Calculated properties

Within DFT (r2SCAN), the (114) surface of Be2PbGeP4 (space group I-4) is found to have a specific surface energy of 0.80 J/m^2.
Within DFT (LDA), the (100) face of orthorhombic WRuO₄ (tungsten ruthenium oxide) (space group Cmmm, no. 65) (film thickness 10.2 Å) (remark: doubtful: it includes the strain energy of another functional's geometry) is found to have a specific surface energy of 1.99 J/m^2.
Within r2SCAN+rVV10, the (310) face of orthorhombic W₃TeSe₅ (space group Cmc2₁, no. 36) is found to have a specific surface energy of 1.21 J/m^2.
The (111) face of cubic MgAgP (magnesium silver phosphide) (space group F4̄3m, no. 216) was studied in DFT (r2SCAN) (remark: may be polar), where its specific surface energy equals 0.69 J/m^2.
Within DFT (PBEsol), the (110) surface of zircon-type ScVO4 (space group I41/amd) (9.6 Å film) is found to have a specific surface energy of 0.76 J/m^2.
Within DFT (PBEsol), the (100) face of orthorhombic molybdenum diphosphide (space group Cmc2₁, no. 36) (film thickness 9.4 Å) is found to have a specific surface energy of 2.55 J/m^2.
The (0001) surface of KCaBiCl6 (space group P-31c) was studied in DFT (r2SCAN), where its specific surface energy equals 0.13 J/m^2.
The (101̄1) face of rhombohedral Na₄HgP₂ (sodium mercury phosphide) (space group R3̄m, no. 166) was studied in r2SCAN+rVV10, where its specific surface energy equals 0.36 J/m^2.